Calculated properties

## Cd2ZnSe2S (Cmc21), N on S's site
r2SCAN+rVV10 with HSE06 band edges results
remark: further charges may be stable
number of singly occupied orbitals in the 0 charge state: 1
number of singly occupied orbitals in the -1 charge state: 0.00

## Cu5Ta3 (P4/mmm, no. 123), +2.4% biaxial strain parallel to (001)
r2SCAN results
electronic DOS in a window of about ±0.2 eV centered on the Fermi energy: 0.900 states/eV per atom
mean biaxial stress (tension positive): 2.168 GPa

## NiSe (R3m)
r2SCAN results
largest local spin moment inside an integration sphere: 0.54 Bohr magnetons

## B8Mn3Mo3 (Pmm2, no. 25)
r2SCAN results
density: 7.00 g/cm^3
decomposition energy ΔEd (compound minus competing phases): 98 meV per atom
cohesive energy (E_coh): 5.81 eV/atom
DOS at the Fermi level: 0.39 per eV per atom